Calculated properties

With r2SCAN+rVV10 with HSE06 band edges, we obtain for Ge vacancy in Sr2GeSe4 (Ama2) a PL band width W(300 K) for electron capture by the +1 state of 0.40 eV.
Calculations on quaternary Heusler MnFeCoSi with r2SCAN + spin-orbit coupling yield an orbital moment of Mn for a-axis magnetisation of 0.011 μB, an orbital moment of Fe for a-axis magnetisation of -0.015 μB and an orbital moment of Co for a-axis magnetisation of 0.015 μB.
With GFN1-xTB (tight binding), we obtain for Be3HgSe4 (P-43m) an average volume per atom of 19.3 Å3/atom.
Calculations on CuMo3O10·H2O (Pnma) with r2SCAN+U yield an occupation n_3d per Cu atom of 9.1, a mean energy of the filled copper 3d states measured from the valence band edge of -3.29 eV, an occupation n_4d per Mo atom of 3.3, a mean energy of the filled molybdenum 4d states measured from the valence band edge of -3.92 eV, an occupation n_2p per O atom of 4.8 and a mean energy of the filled oxygen 2p states measured from the valence band edge of -2.50 eV.
Calculations on I-42d AgGaSe2(103) on I-42d AgAlSe2(103), fit 4 with r2SCAN+rVV10 with dielectric-dependent hybrid r2SCAN band edges (remark: not checked against measurements) yield a valence band lineup (AgGaSe2 measured from AgAlSe2) of 0.39 eV and a conduction band lineup (AgGaSe2 measured from AgAlSe2) of -0.79 eV.
Calculations on MoNi6Ga (P4/mmm) with r2SCAN meta-GGA yield a C_abs/V of a small sphere in water (400–700 nm) of 11 μm²/μm³ and a C_abs/V of a small sphere in water (700–1350 nm) of 2.3 μm²/μm³.
Calculations on SrMgIn2 (Fm-3m) with DFT-LDA yield a polycrystalline longitudinal elastic wave velocity v_l of 3.324 km s⁻¹, a transverse sound velocity v_t of the polycrystalline aggregate of 1.643 km s⁻¹ and a Debye temperature derived from elastic moduli of 186.4 K.
Calculations on holes in tungsten dinitride (Fd-3m) with HSE06 + spin-orbit coupling yield a 300 K Seebeck coefficient when doped to 1e+18 carriers per cubic centimeter of 630 μV K⁻¹, a 300 K Seebeck coefficient when doped to 1e+19 carriers per cubic centimeter of 431 μV K⁻¹, a 300 K Seebeck coefficient when doped to 1e+20 carriers per cubic centimeter of 234 μV K⁻¹ and a 300 K Seebeck coefficient when doped to 1e+21 carriers per cubic centimeter of 57 μV K⁻¹.
Calculations on Sr2RhIrO8 (P-1) with r2SCAN meta-GGA yield a G-modulus of 38.1 GPa, a Young's modulus of 96.6 GPa, a transverse contraction ratio of 0.27, a density ρ of 5.70 g/cm^3, a bulk modulus of elasticity of 59.7 GPa and a Ranganathan–Ostoja-Starzewski anisotropy index of 2.0.
Calculations on Ga2CrVO6 (R3) with r2SCAN + spin-orbit coupling yield a magnetization due to electron spin of 0.59 T.
With r2SCAN+U, we obtain for YMnW2O8 (P-1) an occupation n_4d per Y atom of 1.1, a mean energy of the filled yttrium 4d states measured from the valence band edge of -5.59 eV, an occupation n_3d per Mn atom of 5.1, a mean energy of the filled manganese 3d states measured from the valence band edge of -3.67 eV, an occupation n_5d per W atom of 3.1 and a mean energy of the filled tungsten 5d states measured from the valence band edge of -6.32 eV.
With HSE06 + spin-orbit coupling, we obtain for electrons in In4SeS5 (Pmmn) a 600 K Seebeck coefficient when doped to 1e+18 carriers per cubic centimeter of -344 μV K⁻¹, a 600 K Seebeck coefficient when doped to 1e+19 carriers per cubic centimeter of -162 μV K⁻¹ and a 600 K Seebeck coefficient when doped to 1e+20 carriers per cubic centimeter of -51 μV K⁻¹.
Calculations on BaPd2Al (R-3m) with r2SCAN meta-GGA yield an interband contribution to ε_2 at 0.5 eV of 63, an interband contribution to ε_2 at 0.75 eV of 44, an interband contribution to ε_2 at 1 eV of 22, an interband contribution to ε_2 at 1.25 eV of 15, an interband contribution to ε_2 at 1.5 eV of 11 and an interband contribution to ε_2 at 2 eV of 8.0.
Calculations on TlCuAsO4 (C2/c) with r2SCAN meta-GGA yield an electron effective mass m_e* along the b direction of 2.9 mₑ and an effective mass of electrons normal to the (100) plane of 19 mₑ.
Calculations on K2Ni7O14 (P-1) with r2SCAN+U yield an enthalpy of formation of -1.00 eV per atom.
Calculations on TiV2Te6 (C2/m) with r2SCAN+rVV10 yield a PDOS(E_F) of titanium 3d orbitals per eV per atom of Ti of 0.38, a PDOS(E_F) of vanadium 3d orbitals per eV per atom of V of 0.86, a PDOS(E_F) of tellurium 5s orbitals per eV per atom of Te of 0.010 and a PDOS(E_F) of tellurium 5p orbitals per eV per atom of Te of 0.29.
With r2SCAN + spin-orbit coupling, we obtain for Nb6MnGa (Pm-3) an orbital moment of Nb for a-axis magnetisation of -0.011 μB and an orbital moment of Mn for a-axis magnetisation of -0.004 μB.
Calculations on Mg5ZnS2Te4 (P3m1) with DFT (PBEsol) yield a harmonic mean of the directional hole effective masses of 0.456 mₑ, a VRH shear modulus G of 14.33 GPa, a Young's modulus (Voigt–Reuss–Hill average) of 38.67 GPa, a single-crystal elastic constant C11 of 66.85 GPa and a single-crystal elastic constant C12 of 31.80 GPa.
With r2SCAN meta-GGA, we obtain for La2Ir3PtGa4 (P-4m2) a plasma frequency ω_p of 3.94 eV, a root mean square (RMS) electron velocity on the Fermi surface of 4.77 ×10⁵ m/s, a λ × ρ_0 of 15.8 ×10⁻¹⁶ Ω m², a lowest plasma frequency ω_p of 3.09 eV, a max. plasma freq. of 4.30 eV and a product of resistivity and electron mean free path along the most favourable axis of 13.1 ×10⁻¹⁶ Ω m².
With r2SCAN meta-GGA, we obtain for B6NP5 (P3m1) an effective mass of electrons of 0.34 mₑ.
Calculations on Ni4V6O15 (C2/c) with r2SCAN meta-GGA yield an enthalpy of formation of -2.18 eV per atom.
Calculations on Mn4Ta2O9 (P-3c1) with r2SCAN+U yield an enthalpy of formation of -2.62 eV per atom.
With r2SCAN+rVV10, we obtain for PbGd2I2 (P-3m1) an effective mass of electrons of 0.35 mₑ.
Calculations on HfNi15 (P4/mmm) with r2SCAN meta-GGA yield a minimum Ni–Ni interatomic distance of 2.44 Å and a distance between the nearest hafnium and nickel atoms of 2.51 Å.
With G0W0@r2SCAN, we obtain for Ba2Zn3F10 (C2/m) a calculated lowest direct QP bandgap (G0W0, before subtracting the exciton binding energy) of 8.93 eV.
With HSE06 hybrid DFT, we obtain for a thallium vacancy defect in thallous formate (Pnna) a (1+/1-) defect level above the top of the valence band of 1.90 eV and a (1+/1-) defect level below the bottom of the conduction band of 2.51 eV.
With r2SCAN shifted to the HSE06 gap, we obtain for La2O2(O2) (Immm) a refractive index n_a at 589 nm of 1.96, an index of refraction for b-polarized light (589 nm) of 1.95 and a n_c(589 nm) of 1.92.
Calculations on RbK2VF6 (P21/c) with r2SCAN+U yield a V local moment of 1.54 μB.
With WC, we obtain for TlNbF8 (Amm2) an effective mass of electrons of 0.48 mₑ.
Calculations on LaTeCl (P4/nmm) with r2SCAN + spin-orbit coupling (remark: The undoped crystal's own electrons and holes change the coefficient by 10 μV/K or more up to 10¹⁹ per cm³ at 900 K, and the second set's often at heavier doping and lower temperature too. Those values hang on the gap, and on giving electrons and holes the same relaxation time. r2SCAN usually makes a gap too narrow. HSE06 gives these bands a gap of 0.89 eV) yield a S_undoped(600 K) with DOS scattering of -461 μV K⁻¹ and a S_undoped(900 K) with DOS scattering of -348 μV K⁻¹.
With r2SCAN+rVV10, we obtain for ZnIn2Se2S2 (C2) a stiffness matrix element C46 of 0.0 GPa.
Calculations on Ho5ErN6 (C2/m) with r2SCAN meta-GGA yield a distance between the nearest erbium and nitrogen atoms of 2.42 Å and a distance between the nearest holmium and nitrogen atoms of 2.42 Å.